Simulation summary

At the r²SCAN level, Cs2CrBr6 [Fm-3m, No. 225] (+3% [110] uniaxial strain) shows a calculated electronic band gap of 0.00 eV.

At the r²SCAN level, CsMg5ZnAl5Te14 [P1] shows an energy relative to competing phases of -2 meV per atom.

At the r²SCAN level, Ti2Sb [Pnma, No. 62] shows an interband ε2 at 3 eV of 11 and an interband ε2 at 5 eV of 9.4.

At the r²SCAN+rVV10 level, a CuAl2 (110) [I4/mcm]/Rb2HgO2 (001) [I4/mmm] junction shows a minimum atom–atom distance between film and substrate of 1.81 angstrom and a dipole potential step across the interface of 3.94 eV.

At the r²SCAN level, Sc3ZrAl2 [P4/mmm, No. 123] shows a B0 of 80 GPa.

At the r²SCAN level, MnCu4Zn [C2/m, No. 12] shows a cell volume per atom of 12.3 Å³/atom.

According to PBEsol, Ca3PtPd8 [R-3m, No. 166] has an elastic stiffness coefficient c33 of 229.5 GPa, an elastic stiffness coefficient c44 of 43.66 GPa, a Hill-averaged Poisson ratio of 0.326, a longitudinal acoustic velocity (polycrystalline average) of 4.655 km/s, a speed of sound (shear waves, polycrystal) of 2.364 km/s and a Debye temperature from elastic constants of 301.9 K.

According to r²SCAN, Zr4SnSiC2 [P-6m2] has a ΔEf of -0.86 eV atom⁻¹.

According to r²SCAN+rVV10 with HSE06 band edges, an Al dopant on a Zr site (AlZr) in ZrOTe [P4/nmm, No. 129] (growth conditions most conducive to defect formation) has a formation energy in the +1 charge state with the Fermi level at the valence band maximum of 1.77 eV and a formation energy in the -1 charge state with the Fermi level at the valence band maximum of 2.34 eV.

According to r²SCAN, Fe3Ga4 [C2/m] has a g(EF) of 0.35 per eV per atom.

According to r²SCAN, Pt2As [C2/m, No. 12] has a mean atoms-in-molecules (AIM) basin volume for Pt of 18.5 Å³ and a mean atoms-in-molecules (AIM) basin volume for As of 14.7 Å³.

At the PBEsol level, FeAl2 [Fddd, No. 70] shows a ΔEf of -0.36 eV atom⁻¹. In experiments on FeAl2 (P-1), the formation enthalpy is -18.9 kcal/mol (298 K).

At the rVV10 level, Pt2ZrTiS4Se4 [C2/m] shows a frequency of the lowest Γ-point optical mode (negative values denote imaginary frequencies) of -162.4 cm⁻¹.

According to r²SCAN+rVV10, a KCl (100) [Fm-3m]/As2O5 (100) [P212121] junction has a work of interfacial separation of 0.362 J/m2, a minimum atom–atom distance between film and substrate of 1.71 angstrom and a dipole potential step across the interface of -1.30 eV.

At the r²SCAN+rVV10 level, Cs2GeS3 [C2/m] shows a b-axis hole mass mh,b of 2.5 m0, a hole effective mass along a direction 2° from [10−1] of 4.2 m0 and a valence-band hole effective mass at an angle of 21° to the reciprocal axis c* of 5.2 m0.

According to r²SCAN+rVV10, the (11-20) surface plane of YAlH6 [R-3m, No. 166] has a surface ionization potential (IP) of 5.88 eV.